When NiBi2 in C2/m is calculated with r2SCAN, the ⟨v_F²⟩^(1/2) is 0.59 ×10⁶ m/s, the Allen–Dynes logarithmically averaged phonon energy is 8.0 meV, the Allen–Dynes root-mean-square phonon frequency ω_2 is 10 meV, the electron-phonon coupling constant λ times mean square phonon energy is 55 meV², the phonon energy at which the cumulative electron-phonon coupling λ(ω) reaches half its total is 7.9 meV and the phonon cutoff energy is 26 meV. When InPtLa in P-62m is calculated with PBEsol + SOC, the ⟨v_F²⟩^(1/2) is 0.34 ×10⁶ m/s, the Allen–Dynes logarithmically averaged phonon energy is 10 meV, the Allen–Dynes root-mean-square phonon frequency ω_2 is 12 meV, the electron-phonon coupling constant λ times mean square phonon energy is 60 meV², the phonon energy at which the cumulative electron-phonon coupling λ(ω) reaches half its total is 10 meV and the phonon cutoff energy is 21 meV. When Ga2PtLi in Fm-3m is calculated with r2SCAN, the ⟨v_F²⟩^(1/2) is 1.17 ×10⁶ m/s, the Allen–Dynes logarithmically averaged phonon energy is 11 meV, the Allen–Dynes root-mean-square phonon frequency ω_2 is 16 meV, the electron-phonon coupling constant λ times mean square phonon energy is 130 meV², the phonon energy at which the cumulative electron-phonon coupling λ(ω) reaches half its total is 10 meV and the phonon cutoff energy is 46 meV. When LaIr2 in Fd-3m is calculated with PBEsol + SOC, the ⟨v_F²⟩^(1/2) is 0.24 ×10⁶ m/s, the Allen–Dynes logarithmically averaged phonon energy is 11 meV, the Allen–Dynes root-mean-square phonon frequency ω_2 is 12 meV, the electron-phonon coupling constant λ times mean square phonon energy is 72 meV², the phonon energy at which the cumulative electron-phonon coupling λ(ω) reaches half its total is 10 meV and the phonon cutoff energy is 25 meV. When TmPt2Si in Pnma is calculated with r2SCAN, the ⟨v_F²⟩^(1/2) is 0.41 ×10⁶ m/s, the Allen–Dynes logarithmically averaged phonon energy is 11 meV, the Allen–Dynes root-mean-square phonon frequency ω_2 is 18 meV, the electron-phonon coupling constant λ times mean square phonon energy is 140 meV², the phonon energy at which the cumulative electron-phonon coupling λ(ω) reaches half its total is 10 meV and the phonon cutoff energy is 46 meV. When YMgZn in P-62m is calculated with r2SCAN, the ⟨v_F²⟩^(1/2) is 0.38 ×10⁶ m/s, the Allen–Dynes logarithmically averaged phonon energy is 13 meV, the Allen–Dynes root-mean-square phonon frequency ω_2 is 16 meV, the electron-phonon coupling constant λ times mean square phonon energy is 110 meV², the phonon energy at which the cumulative electron-phonon coupling λ(ω) reaches half its total is 13 meV and the phonon cutoff energy is 34 meV. When Ga3Co in P42/mnm is calculated with r2SCAN, the ⟨v_F²⟩^(1/2) is 0.44 ×10⁶ m/s, the Allen–Dynes logarithmically averaged phonon energy is 11 meV, the Allen–Dynes root-mean-square phonon frequency ω_2 is 14 meV, the electron-phonon coupling constant λ times mean square phonon energy is 91 meV², the phonon energy at which the cumulative electron-phonon coupling λ(ω) reaches half its total is 10 meV and the phonon cutoff energy is 41 meV. When Y2AlSi2 in Immm is calculated with r2SCAN, the ⟨v_F²⟩^(1/2) is 0.51 ×10⁶ m/s, the Allen–Dynes logarithmically averaged phonon energy is 24 meV, the Allen–Dynes root-mean-square phonon frequency ω_2 is 28 meV, the electron-phonon coupling constant λ times mean square phonon energy is 300 meV², the phonon energy at which the cumulative electron-phonon coupling λ(ω) reaches half its total is 23 meV and the phonon cutoff energy is 48 meV. We ran PBEsol + SOC on WMo3 in P2/m and found that its ⟨v_F²⟩^(1/2) is 0.84 ×10⁶ m/s, its Allen–Dynes logarithmically averaged phonon energy is 22 meV, its Allen–Dynes root-mean-square phonon frequency ω_2 is 24 meV, its electron-phonon coupling constant λ times mean square phonon energy is 210 meV², its phonon energy at which the cumulative electron-phonon coupling λ(ω) reaches half its total is 23 meV and its phonon cutoff energy is 34 meV. When PtSmP in P-6m2 is calculated with r2SCAN, the ⟨v_F²⟩^(1/2) is 0.51 ×10⁶ m/s, the Allen–Dynes logarithmically averaged phonon energy is 13 meV, the Allen–Dynes root-mean-square phonon frequency ω_2 is 18 meV, the electron-phonon coupling constant λ times mean square phonon energy is 150 meV², the phonon energy at which the cumulative electron-phonon coupling λ(ω) reaches half its total is 12 meV and the phonon cutoff energy is 44 meV. We ran r2SCAN on TiW3 in Immm and found that its ⟨v_F²⟩^(1/2) is 0.52 ×10⁶ m/s, its Allen–Dynes logarithmically averaged phonon energy is 19 meV, its Allen–Dynes root-mean-square phonon frequency ω_2 is 23 meV, its electron-phonon coupling constant λ times mean square phonon energy is 200 meV², its phonon energy at which the cumulative electron-phonon coupling λ(ω) reaches half its total is 20 meV and its phonon cutoff energy is 38 meV.